Calculated properties

crystal	space group	theory	result
Ba2BiIrO6	R-3	PBE	volume of the conventional unit cell (hexagonal axes) 469.5 Å³; number of formula units Z 3
Pu2Zn3Ga	R-3m	PBEsol	volume of the conventional unit cell (hexagonal axes, Z = 3) 320.9 Å³; volume per atom 17.83 Å³
FeNiSe	P-3m1	r2SCAN+D3(BJ)	volume of the conventional unit cell (6 atoms) 93.41 Å³
CuO	Pbam	r2SCAN+U	volume of the conventional unit cell (32 atoms) 336.0 Å³
η-AuSn4	Ccce	PBEsol	volume of the conventional unit cell 498.1 Å³; number of formula units Z 4
SrAu2AgZn2	P-3m1	WC	volume of the conventional unit cell (Z = 1) 120.9 Å³; volume per atom 20.15 Å³
cubic CuCr2O4	-	PBE	volume of the conventional unit cell 580.2 Å³; number of atoms in the cell 56
AuCuIn2S4	I-4	PBEsol	volume of the conventional unit cell 353.9 Å³; number of atoms in the cell 16